DFT results

SnSr3Se4 (Pmm2, No. 25) by r2SCAN+rVV10 -> bulk over shear modulus 1.68, longitudinal sound speed 4.06 km/s, transverse sound speed 2.34 km/s, mean sound speed 2.60 km/s, Debye temperature 249 K, minimum lattice thermal conductivity 0.51 W/(m K)
NiMg2Ba (Cmcm, No. 63) by DFT-r2SCAN (remark: metallic, and in good metals electrons carry most of the heat) -> bulk over shear modulus 1.74, longitudinal sound speed 3.71 km/s, transverse sound speed 2.12 km/s, mean sound speed 2.35 km/s, Debye temperature 236 K, minimum lattice thermal conductivity 0.50 W/(m K)
RhFeHf2 (P4/mmm, No. 123) by DFT-r2SCAN (remark: metallic, and in good metals electrons carry most of the heat) -> bulk over shear modulus 2.71, longitudinal sound speed 4.44 km/s, transverse sound speed 2.20 km/s, mean sound speed 2.47 km/s, Debye temperature 290 K, minimum lattice thermal conductivity 0.76 W/(m K)
C16H23N3O6 (P1, No. 1) by r2SCAN+rVV10 -> bulk over shear modulus 2.52, longitudinal sound speed 3.83 km/s, transverse sound speed 1.95 km/s, mean sound speed 2.18 km/s, Debye temperature 320 K, minimum lattice thermal conductivity 1.0 W/(m K)
MoZr2Ge6 (C222, No. 21) by DFT-r2SCAN (remark: metallic, and in good metals electrons carry most of the heat) -> bulk over shear modulus 1.33, longitudinal sound speed 5.90 km/s, transverse sound speed 3.62 km/s, mean sound speed 3.99 km/s, Debye temperature 462 K, minimum lattice thermal conductivity 1.1 W/(m K)
MoVNb14 (P4/mmm, No. 123) by DFT-r2SCAN (remark: metallic, and in good metals electrons carry most of the heat) -> bulk over shear modulus 5.71, longitudinal sound speed 5.03 km/s, transverse sound speed 1.89 km/s, mean sound speed 2.15 km/s, Debye temperature 246 K, minimum lattice thermal conductivity 0.72 W/(m K)
ZnSc3O (P63/m, No. 176) by DFT-r2SCAN (remark: metallic, and in good metals electrons carry most of the heat) -> bulk over shear modulus 1.74, longitudinal sound speed 6.22 km/s, transverse sound speed 3.55 km/s, mean sound speed 3.94 km/s, Debye temperature 459 K, minimum lattice thermal conductivity 1.1 W/(m K)
C6H12N2O2S (P-1) by r2SCAN+rVV10 -> bulk over shear modulus 1.49, longitudinal sound speed 4.14 km/s, transverse sound speed 2.47 km/s, mean sound speed 2.73 km/s, Debye temperature 402 K, minimum lattice thermal conductivity 1.2 W/(m K)
β-CdO2H2 by r2SCAN+rVV10 -> bulk over shear modulus 2.10, longitudinal sound speed 4.26 km/s, transverse sound speed 2.30 km/s, mean sound speed 2.57 km/s, Debye temperature 358 K, minimum lattice thermal conductivity 1.1 W/(m K)
Fe4Sm2Ba2O11 (Cmmm, No. 65) by r2SCAN+U -> bulk over shear modulus 1.92, longitudinal sound speed 6.34 km/s, transverse sound speed 3.51 km/s, mean sound speed 3.92 km/s, Debye temperature 500 K, minimum lattice thermal conductivity 1.4 W/(m K)
MnBi6Te10 (R-3m, No. 166) by r2SCAN+rVV10 -> bulk over shear modulus 1.68, longitudinal sound speed 2.73 km/s, transverse sound speed 1.57 km/s, mean sound speed 1.75 km/s, Debye temperature 161 K, minimum lattice thermal conductivity 0.31 W/(m K)
Al4Pt3Rh (R3, No. 146) by DFT-r2SCAN (remark: metallic, and in good metals electrons carry most of the heat) -> bulk over shear modulus 2.83, longitudinal sound speed 5.07 km/s, transverse sound speed 2.48 km/s, mean sound speed 2.79 km/s, Debye temperature 342 K, minimum lattice thermal conductivity 0.95 W/(m K)